MnGa2BiO8 in Cmmm, fixed MnGa2SbO8 cell by optB86b-vdW+U => net magnetic moment μ 0.17 Bohr magnetons per atom
Cu2CdSiS2Te2 in C2, under uniaxial strain of +2% in the [001] direction, other dimensions fixed by DFT-PBEsol => lowest zone-center optical phonon frequency (negative if imaginary) 50.82 cm^-1
Tl2Mn2SnS6 in C2/m by DFT-r2SCAN => formation enthalpy -0.67 eV/atom
NiPd3S4 in P42/m by r2SCAN with spin–orbit coupling (remark: The undoped crystal's own electrons and holes change the coefficient by 10 μV/K or more up to 10¹⁸ per cm³ at 300 K, up to 10²⁰ at 600 K and up to 10²¹ at 900 K, and the second set's often at heavier doping and lower temperature too. Those values, of which some even have their sign reversed, hang on the gap, and on giving electrons and holes the same relaxation time. r2SCAN usually makes a gap too narrow. HSE06 gives these bands a gap of 1.06 eV) => Seebeck coefficient S of the undoped material at 300 K -198 μV K⁻¹, Seebeck coefficient S of the undoped material at 600 K -211 μV K⁻¹, Seebeck coefficient S of the undoped material at 900 K -195 μV K⁻¹
BeZnGe2As4 in I-4, under +2.25% shear between [100] and [001] by DFT-HSE06 => lowest zone-center optical phonon frequency (negative if imaginary) 90.32 cm^-1
KBPO4F in Cc by DFT-r2SCAN => ε_inf 2.24, ionic dielectric constant ε_ion 2.93, optical index n 1.50, optical anisotropy Δn 0.029, normal-incidence reflectivity from ε_∞ 0.040, electronic polarizability 7.21 Å³ per formula unit
Sc5ZrPd6 in Immm by DFT-r2SCAN => color coordinate L* 71, CIE 1976 a* coordinate 9, yellowness (b*) 28, chroma (C*_ab) 29
(0 0 1)-oriented BiGaO3 surface in Pcca, slab thickness = 5.0 Å by PET-OMat-S+D3(BJ) (machine-learned potential) => γ_surf 1.12 J/m2
AcAsSe in P4/nmm by r2SCAN+rVV10 => theoretical SOC-corrected band gap 0.00 eV
CoNi3Si8 in Pm-3m by r2SCAN, Reuss's bound at 300 K => r2SCAN-calculated K_Reuss at 300 K 166.9 GPa
cuprite Cu2O, defect pair of a copper vacancy and zinc at the copper position by DFT-HSE06 (remark: shallow levels aren't counted) => q (only stable state) 0 e
YScPt2 in Amm2 by DFT-r2SCAN => average QTAIM charge of Y 1.74 e, average QTAIM charge of Sc 1.67 e, average QTAIM charge of Pt -1.71 e
Nb3Pd2 in I4/mmm, under biaxial strain of -1.5% in the (001) plane by DFT-HSE06 => atomic volume 16.1 Å³/atom
Fm-3m NaCl(110) on Fd-3m ZnAl2S4(110) by r2SCAN+rVV10 with HSE06 band edges => valence band offset E_v(NaCl) − E_v(ZnAl2S4) -1.41 eV, conduction band offset E_c(NaCl) − E_c(ZnAl2S4) 1.86 eV
CaYAu3 in Cmcm by DFT-r2SCAN => ε_2^inter(0.5 eV) 74, ε_2^inter(0.75 eV) 43, ε_2^inter(1 eV) 29, ε_2^inter(1.25 eV) 24, ε_2^inter(1.5 eV) 17, ε_2^inter(2 eV) 9.3
6H-Ba3YRu2O9 by DFT-r2SCAN => max. phonon frequency 792 cm^-1, first moment of the normalized phonon density of states 296 cm^-1, Debye temperature θ_D from the average phonon frequency 567 K, maximum phonon gap 62 cm^-1, vibrational zero-point energy 55.0 meV atom⁻¹, c_V(298 K) 0.362 kJ/(kg K)